Simulation summary

2D heterostructure MoxW1−xS2 (x = 0.5)/PtSeS | r2SCAN+rVV10 with HSE06 band edges | CBO (Mo0.5W0.5S2 relative to PtSeS): 0.594 eV
2D heterostructure CdCl2/GaSe | r2SCAN+rVV10 with HSE06 band edges | CBO (CdCl2 relative to GaSe): -0.190 eV
PtTeSe on antimonene | r2SCAN+rVV10 with HSE06 band edges | CBO (PtTeSe relative to antimonene): -0.780 eV
Mo0.25W0.75Se2 on MoS2 | r2SCAN+rVV10 with HSE06 band edges | CBO (Mo0.25W0.75Se2 relative to MoS2): 0.543 eV
2D heterostructure ZrS3/MgAl2S4 | r2SCAN+rVV10 with HSE06 band edges | CBO (ZrS3 relative to MgAl2S4): -1.70 eV
2D heterostructure BiOBr/MoSi2N4 | r2SCAN+rVV10 with HSE06 band edges | CBO (BiOBr relative to MoSi2N4): -1.310 eV
2D heterostructure AlOCl/MoO3 | r2SCAN+rVV10 with HSE06 band edges | CBO (AlOCl relative to MoO3): 5.21 eV
2D heterostructure WSe2/PtSTe | r2SCAN+rVV10 with HSE06 band edges | CBO (WSe2 relative to PtSTe): 0.239 eV
2D heterostructure Bi2Te2Se/GaS | r2SCAN+rVV10 with HSE06 band edges | CBO (Bi2Te2Se relative to GaS): -1.47 eV
2D heterostructure HfS2/MoSSe | r2SCAN+rVV10 with HSE06 band edges | CBO (HfS2 relative to MoSSe): -1.193 eV
MoSSe on PtS2 | r2SCAN+rVV10 with HSE06 band edges | CBO (MoSSe relative to PtS2): 0.561 eV
2D heterostructure ZrS3/WS2 | r2SCAN+rVV10 with HSE06 band edges | CBO (ZrS3 relative to WS2): -0.764 eV
LaOCl on GaGeTe | r2SCAN+rVV10 with HSE06 band edges | CBO (LaOCl relative to GaGeTe): 1.54 eV
2D heterostructure InSe/ZrNCl | r2SCAN+rVV10 with HSE06 band edges | CBO (InSe relative to ZrNCl): 0.457 eV
HfS2 on SnSb2Te4 | r2SCAN+rVV10 with HSE06 band edges (remark: unreliable, as it has next to no gap) | CBO (HfS2 relative to SnSb2Te4): -0.255 eV
2D heterostructure MoxW1−xSe2 (x = 0.75)/MoSTe | r2SCAN+rVV10 with HSE06 band edges | CBO (Mo0.75W0.25Se2 relative to MoSTe): -0.404 eV
LaOI on In2Se3-tet | r2SCAN+rVV10 with HSE06 band edges | CBO (LaOI relative to In2Se3-tet): 1.50 eV